PdNbTiHf (Cmm2)
functional: r2SCAN+rVV10
unit cell volume: 139.7 Å³
number of atoms in the cell: 8
volume per atom: 17.46 Å³

Ca2Zn4Al3Sn (C222)
functional: SG4
unit-cell volume: 389.8 Å³
number of formula units Z: 2

GaAl4InN6 (P1)
functional: PET-MAD-S 1.6+D3(BJ) (machine-learned potential)
cell volume (12 atoms): 134.7 Å³

Mg2Ca2SiGe (Pmc21)
functional: PBEsol
conventional cell volume (12 atoms): 270.0 Å³
volume per atom: 22.50 Å³

chalcopyrite AlCuS2
functional: PBE
unit cell volume: 302.4 Å³
number of formula units Z: 4

Li3TbBi2 (P-3m1)
functional: HSE06
conventional cell volume: 135.8 Å³
number of formula units Z: 1

As4SeS3Cl4 (Cm)
functional: SevenNet-0+D3(BJ) (machine-learned potential)
remark: doubtful: it relaxed to a cell whose proportions differ from the given one's by over 8%
unit cell volume (Z = 2): 567.7 Å³

Li4NaSb4 (Immm)
functional: r2SCAN+rVV10
unit cell volume (18 atoms): 387.0 Å³

Sn3Ru2Ti3 (P-62m)
functional: PBEsol
cell volume V (Z = 1): 139.0 Å³

Be2Zn4As3N9 (P21)
functional: HSE06
cell volume V: 375.8 Å³
number of formula units Z: 2
volume per atom: 10.44 Å³

L10 RhTi
functional: PW91
unit cell volume: 30.04 Å³
number of formula units Z: 1

TaK3Se3Te (Cmc21)
functional: PBEsol
unit-cell volume (Z = 4): 1065 Å³
volume per atom: 33.28 Å³

SiO2 (P1)
functional: r2SCAN
cell volume V: 204.8 Å³
number of atoms in the cell: 12
volume per atom: 17.07 Å³

CuW2 (P-3m1)
functional: BEEF-vdW
unit cell volume: 45.42 Å³
number of formula units Z: 1
volume per atom: 15.14 Å³

Be2Au2Si (I4/mmm)
functional: r2SCAN
unit-cell volume (10 atoms): 142.0 Å³

Bi4Ti (P4/mcc)
functional: r2SCAN+rVV10
conventional cell volume (Z = 2): 292.0 Å³
volume per atom: 29.20 Å³

H2TeCl6 (C2/c)
functional: r2SCAN+rVV10
unit cell volume: 878.0 Å³
number of formula units Z: 4

Sn4Ca2Sr (Immm)
functional: AM05
volume of the conventional unit cell (14 atoms): 434.2 Å³

TlGeRuO6 (P312)
functional: r2SCAN
unit cell volume: 104.8 Å³
number of atoms in the cell: 9

Ta2S5 (Cmmm)
functional: SCAN+rVV10
volume of the conventional unit cell: 337.5 Å³
number of formula units Z: 2

Al3B2P3As2 (R3m)
functional: HSE06
volume of the conventional unit cell (hexagonal axes): 531.3 Å³
number of formula units Z: 3

Hg4GeS6 (Cc)
functional: PET-OMAD-S+D3(BJ) (machine-learned potential)
cell volume V (Z = 4): 981.0 Å³

Ru3Th (P4/mbm)
functional: r2SCAN
volume of the conventional unit cell: 428.4 Å³
number of atoms in the cell: 24

LiMoOsIn (F-43m)
functional: mBEEF
volume of the conventional unit cell: 237.3 Å³
number of formula units Z: 4